Calculated properties

- NiMnSbO6 in No. 163: r2SCAN+U DOS(EF) (with SOC) 0.41 per eV per atom
- Sb2AsSe2 in No. 12: HSE06 + spin-orbit coupling σ/τ (undoped, best-conducting axis, 300 K) 0.012 ×10¹⁸ per Ω m s, σ/τ (undoped, best-conducting axis, 600 K) 0.48 ×10¹⁸ per Ω m s, σ/τ (undoped, best-conducting axis, 900 K) 2.2 ×10¹⁸ per Ω m s, σ2/τ (undoped, 300 K) 0.0038 ×10¹⁸ per Ω m s, σ2/τ (undoped, 600 K) 0.15 ×10¹⁸ per Ω m s, σ2/τ (undoped, 900 K) 0.62 ×10¹⁸ per Ω m s
- MgFeRh2C in No. 123: r2SCAN + spin-orbit coupling mL(C) with spins along the c direction 0.003 μB, orbital magnetic moment of carbon with spins along the a axis -0.001 μB
- Mg2Ir4In2B in No. 139: DFT-r2SCAN average Bader volume of Mg 5.1 Å³, average Bader volume of Ir 21.8 Å³, average Bader volume of In 16.0 Å³, average Bader volume of B 7.5 Å³
- Na2AgPdCl6 in No. 1: DFT-HSE06 largest absolute integrated magnetization in any Pd atomic sphere 0.53 μB, largest absolute integrated magnetization in any Cl atomic sphere 0.13 μB
- CsCeCo2Cl8 in No. 148: DFT-HSE06 computed minimum direct energy gap 4.27 eV
- Sr2ZnRuO6 in C2/m, (20-1) surface, ending in SrO2 over O and, on the other side, ending in Zn over SrO2: DFT-r2SCAN mean surface excess energy per unit area 1.12 J m-2, azimuthally averaged mean surface stress (tensile > 0) -0.7 N/m
- V6PtAu in No. 200: DFT-r2SCAN unsigned on-site spin magnetic moment (V, w/ SOC) 0.86 μB
- Y3O4Br in No. 63, H at an interstitial site, in the growth regime where the defect forms most readily: r2SCAN with HSE06 band edges (remark: further charges may be stable) defect formation energy with EF halfway between the VBM and CBM 0.56 eV
- Rb2PbCl2F4 in I4/mmm: r2SCAN+rVV10 principal component of the electric field gradient at the rubidium site -7.53 ×10²¹ V/m², ηQ(Rb) 0.00, size of the Rb NMR quadrupolar coupling CQ 24.3 MHz, max. NQR freq. (Rb) 12.1 MHz, principal component of the electric field gradient at the lead site 3.11 ×10²¹ V/m², ηQ(Pb) 0.00
- Pb2B2S5 in No. 92: DFT-r2SCAN electron eff. mass (ab plane) 0.47 m₀, electron effective mass me* along the c direction 3.8 m₀
- Na3Sc2MoO6 in C2/m: r2SCAN+U computed bandgap 3.1 eV
- BaMgF4 in No. 36: revPBE, Reuss's bound, as under hydrostatic pressure compression modulus 49 GPa [experiment: bulk modulus 60.65 GPa (orthorhombic, 293 K, adiabatic, Hill average of measured single-crystal constants, ultrasonic pulse)]
- CaCu4In in No. 216: DFT-r2SCAN (remark: metallic, and in good metals electrons carry most of the heat) electronic heat conductivity λe at 300 K by the Wiedemann–Franz–Lorenz law 51 W/(m K), B/G 2.34, longitudinal elastic wave velocity (vl) 4.57 km/s, transverse sound velocity 2.39 km/s, vm 2.67 km/s, Debye temperature 319 K, κL,min 0.84 W/(m K)
- BaMnTeO6 in No. 149: r2SCAN+U hole effective mass in the ab plane 14 m₀, hole effective mass along [001] 31 m₀
- AgCuF3 in No. 139: r2SCAN shifted to the HSE06 gap n(0) 1.78, high-frequency dielectric constant 3.17, index of refraction at 589 nm 1.84, optical anisotropy Δn in the long-wavelength limit 0.001, Δn(589 nm) 0.004, direct absorption onset at α = 1 μm⁻¹ 3.40 eV